DFT results

## rhombohedral SnCdAsP (R3m)
r²SCAN+rVV10 results
states at the Fermi level per eV per atom of its element (Cd 4d): 0.007
states at the Fermi level per eV per atom of its element (Sn 5s): 0.009
states at the Fermi level per eV per atom of its element (Sn 5p): 0.007
states at the Fermi level per eV per atom of its element (As 4s): 0.004
states at the Fermi level per eV per atom of its element (As 4p): 0.033
states at the Fermi level per eV per atom of its element (P 3p): 0.098

## tetragonal AlLiI4 (I-4), -1.5% biaxial strain parallel to (100), zero out-of-plane strain
DFT-PBEsol results
lowest optical phonon at the zone centre (negative if imaginary): 30.13 cm⁻¹

## PtSn(10-10)/LaPd3(100)
r²SCAN+rVV10 results
work of separation: 2.83 J/m²
shortest distance across: 2.64 Å
contact potential: -0.368 eV

## rhombohedral Ce2SI2 (R-3m)
r²SCAN+rVV10 results
volume: 33.0 Å³ per atom

## ZrSe5 (Cmcm)
r²SCAN+D3(BJ)-ATM results
energy of formation: -0.80 eV per atom

## Mg2GaO2(BO3) (Pbam)
DFT-r2SCAN results
electronic permittivity: 3.12
ionic permittivity: 5.93
refractive index: 1.77
birefringence: 0.012
reflectance below the gap: 0.077
electronic polarisability: 8.29 Å³ per formula unit

## BaAg8As4 (I4/m)
DFT-r2SCAN results
calculated band gap: 0.00 eV

## Heusler MnRh2Ge (Fm-3m)
DFT-r2SCAN results
site moments (Rh): 0.55 μB
site moments (Mn): 3.87 μB

## monoclinic SnZnAg2Te3S (Cm), at a temperature of 300 K
r²SCAN+rVV10 results
cubic forces at classical thermal displacements percent of harmonic: 24
four phonon percent of heat carrying phonons scattering: 28
tunnelling percent of conductivity: 10

## monoclinic Ir2Co (Cm), iridium-193 Mössbauer spectra
DFT-r2SCAN results
mean isomer shift against Ir metal: 0.41 mm/s

## SnGe (P-6m2)
DFT-PBEsol results
lowest optical phonon at the zone centre (negative if imaginary): 25.68 cm⁻¹

## hexagonal HgNaAs (30-31) surface (P-62m)
r²SCAN+rVV10 results
surface energy: 0.48 J/m²

## YGeTe3 (R-3)
r²SCAN+rVV10 results
density: 5.38 g/cm³
energy above competing phases: 2 meV/atom
cohesive energy: 4.06 eV/atom

## monoclinic GeTe2O6 (P2_1/c), holes
r²SCAN with spin–orbit coupling results
Seebeck coefficient at 600 K (doping 1e+18 per cm³): 764 μV/K
Seebeck coefficient at 600 K (doping 1e+19 per cm³): 566 μV/K
Seebeck coefficient at 600 K (doping 1e+20 per cm³): 369 μV/K
Seebeck coefficient at 600 K (doping 1e+21 per cm³): 181 μV/K

## W2Se3S (P-6m2), neutral S vacancy, S-rich
r²SCAN+rVV10 results
unrelaxed formation energy: 3.87 eV
change of net moment: 0.0 μB

## C14H14Cl2N2OZn (P-1)
DFT (LDA) results
calculated band gap: 1.94 eV